Calculated properties

We ran MS2 on Zn3Cd2HgS6 in Pm and found that its conventional cell volume is 269.2 Å³ and its number of formula units Z is 1.

We ran r2SCAN+U on B<sub>7</sub>FFe<sub>3</sub>O<sub>13</sub> boracite and found that its cell volume (hexagonal axes, Z = 6) is 1346 Å³.

We ran r2SCAN+rVV10 on ITl in R-3 and found that its unit-cell volume (hexagonal axes) is 1460 Å³, its number of atoms in the cell is 36 and its volume per atom is 40.56 Å³.

We ran r²SCAN on Ho<sub>6</sub>O<sub>12</sub>Os in R-3 and found that its unit cell volume (hexagonal axes) is 752.4 Å³, its number of atoms in the cell is 57 and its volume per atom is 13.20 Å³.

When AgFe<sub>3</sub> in Pm-3m is calculated with GGA-PBE, the conventional cell volume (4 atoms) is 53.91 Å³ and the volume per atom is 13.48 Å³.

We ran r2SCANh on GaRh<sub>2</sub>Ti in Fm-3m and found that its unit cell volume (Z = 4) is 222.7 Å³.

We ran HSE on La<sub>2</sub>MgY in P4mm and found that its conventional cell volume (Z = 1) is 134.3 Å³.

When Ag<sub>2</sub>InS<sub>4</sub>Tl in I-4 is calculated with r2SCANh, the volume of the unit cell is 401.3 Å³ and the number of atoms in the cell is 16.